Calculated properties

Q: What does TM give for BCo [Pnma, no. 62]?
A: The unit cell volume is 60.33 Å³ and the number of formula units Z is 4.

Task: estimate the PET-OMat-S (machine-learned potential) result for AlB₆Sb₇ [Cm, no. 8].
Answer: unit cell volume 555.2 Å³ and number of formula units Z 2

Task: estimate the PET-OMat-S (machine-learned potential) result for Ni2Ge [Pnma].
Answer: unit cell volume 142.7 Å³ and number of atoms in the cell 12

Q: What does DFT (r2SCAN) give for C₄HfZr₄ [C2/m, no. 12]?
A: The unit cell volume (18 atoms) is 259.9 Å³ and the volume per atom is 14.44 Å³.

Task: estimate the DFT (r2SCAN) result for Se₂Ta₃W [P4mm, no. 99].
Answer: unit cell volume 115.3 Å³ and number of formula units Z 1

Task: estimate the DFT (PBEsol) result for Al₂Mo [I4/mmm, no. 139].
Answer: unit cell volume (6 atoms) 90.48 Å³ and volume per atom 15.08 Å³

Task: estimate the DFT (r2SCAN) result for Na₂O₇W₂ [P2₁/c, no. 14].
Answer: unit cell volume (Z = 4) 585.6 Å³

Q: What does DFT (PBEsol) give for In₂Te [R-3m, no. 166]?
A: The unit cell volume (hexagonal axes, 18 atoms) is 534.3 Å³.

Task: estimate the DFT (PBEsol) result for Ag₂Ga₂HfIr₂Ti [P-4m2, no. 115].
Answer: unit cell volume 125.2 Å³ and number of formula units Z 1

Task: estimate the DFT (PBEsol) result for Al₅As₂PSb₂ [Cm, no. 8].
Answer: unit cell volume 989.7 Å³, number of formula units Z 4 and volume per atom 24.74 Å³

Q: What does DFT (r2SCAN) give for Ag₄GaNaO₄ [C222₁, no. 20]?
A: The unit cell volume (40 atoms) is 607.2 Å³ and the volume per atom is 15.18 Å³.

Task: estimate the SevenNet-0 (machine-learned potential) result for Au₃InO₂ [Pmma, no. 51].
Answer: unit cell volume (Z = 2) 217.1 Å³

Task: estimate the PBE+U result for Ag₅FeO₄ [Aea2, no. 41].
Answer: unit cell volume 615.6 Å³, number of atoms in the cell 40 and volume per atom 15.39 Å³

Q: What does rev-vdW-DF2 give for Mo₂Se₈SnZr [P2/m, no. 10]?
A: The unit cell volume is 274.4 Å³, the number of formula units Z is 1 and the volume per atom is 22.87 Å³.

Q: What does PET-OMat-S (machine-learned potential) give for NbPt₃Ti₂ [Amm2, no. 38]?
A: The unit cell volume (Z = 2) is 196.4 Å³ and the volume per atom is 16.37 Å³.

Q: What does hybrid DFT (HSE06) give for Al₃Au₃S₅Se [Cm, no. 8]?
A: The unit cell volume is 480.3 Å³, the number of atoms in the cell is 24 and the volume per atom is 20.01 Å³.